DFT results

LDA run on γ-selenium dioxide finished: calculated band gap = 3.6 eV
r2SCAN+rVV10 run on gold(111) [Fm-3m] on a Ru4Si3(001) [Pnma] substrate finished: interfacial work of separation = 2.97 J m-2, minimum atom–atom distance between film and substrate = 2.46 Å, contact potential difference (CPD) = 0.564 eV
MACE-MPA-0 (machine-learned potential) run on trigonal MgLaNi2P2 [P-3m1], (11-20) in-plane biaxial strain of -1% (remark: without LO-TO splitting) finished: highest-frequency Γ mode without LO–TO splitting = 306 cm^-1
r²SCAN run on tetragonal BaSrCa2Rh [P4/mmm] finished: mean Ba Bader volume = 36.2 Å3, mean Sr Bader volume = 53.1 Å3, mean Ca Bader volume = 24.6 Å3, mean Rh Bader volume = 60.6 Å3